Calculated properties

At the SevenNet-0 (machine-learned potential) level, TaVAl (space group Imma, No. 74) (remark: doubtful: it relaxed to a cell whose proportions differ from the given one's by over 8%) shows a volume of the unit cell of 187.4 Å³ and a number of formula units Z of 4.
According to rev-vdW-DF2, orthorhombic germanium(II) sulfide has a unit cell volume of 167.3 Å³, a number of atoms in the cell of 8 and a volume per atom of 20.91 Å³.
According to DFT (r2SCAN), ordered Mg0.5Hg1.5OS (space group C2, No. 5) has a volume of the conventional unit cell (16 atoms) of 321.9 Å³ and a volume per atom of 20.12 Å³.
At the DFT (LDA) level, ZnHg5Se4Te2 (space group P3m1, No. 156) shows a unit cell volume of 346.6 Å³ and a number of formula units Z of 1.
At the DFT (r2SCAN) level, Ti2Ta3 (space group C2/m) shows a cell volume V of 177.0 Å³ and a number of atoms in the cell of 10.
According to PBE0, Mg8Sc15InO32 (space group R-3m, No. 166) has a unit cell volume (hexagonal axes, 168 atoms) of 2011 Å³ and a volume per atom of 11.97 Å³.
At the DFT (r2SCAN) level, Na6MgCl8 (space group Fm-3m, No. 225) shows a unit-cell volume (Z = 4) of 1387 Å³.
At the SevenNet-l3i5 (machine-learned potential) level, Au6Al (space group R-3, No. 148) shows a unit-cell volume (hexagonal axes, 21 atoms) of 376.4 Å³ and a volume per atom of 17.93 Å³.
According to MACE-MPA-0 (machine-learned potential), YMn6SnSi3Ge2 (space group P-6m2, No. 187) has a cell volume V of 189.8 Å³ and a number of atoms in the cell of 13.
According to hybrid DFT (HSE06), MgBe2S3 (space group Cmc21, No. 36) has a conventional cell volume (24 atoms) of 400.6 Å³ and a volume per atom of 16.69 Å³.
At the hybrid DFT (HSE06) level, Hf2ZrTi3Al6 (space group C2/m, No. 12) shows a conventional cell volume (24 atoms) of 421.1 Å³.
According to DFT (PBEsol), LaMnAl6 (space group P4/mmm, No. 123) has a unit cell volume (Z = 1) of 151.8 Å³.
According to r2SCAN+rVV10, HfTe2 (space group P63mc) has a cell volume V (6 atoms) of 188.6 Å³.
According to revPBE+D3(BJ), ordered InSb0.75P0.25 (space group P-43m, No. 215) has a cell volume V of 259.5 Å³, a number of atoms in the cell of 8 and a volume per atom of 32.43 Å³.
At the DFT (PBE) level, Ca2SbNbO6 (space group P4/mmm, No. 123) shows a unit cell volume (10 atoms) of 141.2 Å³.
At the DFT (r2SCAN) level, Sn3SSeTe (space group Cm, No. 8) shows a cell volume of 345.0 Å³ and a number of formula units Z of 2.
At the DFT (PBE) level, Ca2ZrPbO6 (space group P4/mmm, No. 123) shows a unit-cell volume of 145.5 Å³ and a number of atoms in the cell of 10.
According to PET-OMAD-S (machine-learned potential), anti-Ruddlesden-Popper Ca4P2O has a volume of the unit cell of 295.0 Å³, a number of formula units Z of 2 and a volume per atom of 21.07 Å³.
According to hybrid DFT (HSE06), Cs3RbC4N4 (space group Fmm2) has a cell volume of 1468 Å³ and a number of atoms in the cell of 48.
At the PET-OMat-S (machine-learned potential) level, Cs3Bi (space group Fm-3m) shows a conventional cell volume of 864.6 Å³ and a number of atoms in the cell of 16.
According to DFT (r2SCAN), ScCoNi2C (space group P4/mmm, No. 123) has a unit cell volume of 56.70 Å³ and a number of atoms in the cell of 5.
According to DFT (PBE), WMoSi4 (space group P-1) has a conventional cell volume of 82.21 Å³ and a number of formula units Z of 1.
According to revPBE+D3, Cu2ZnGeSe4 (space group I-4) has a volume of the unit cell of 340.2 Å³ and a number of atoms in the cell of 16.
According to hybrid DFT (HSE06), CuAl3 (space group Pm-3n, No. 223) has a unit cell volume of 122.4 Å³ and a number of atoms in the cell of 8.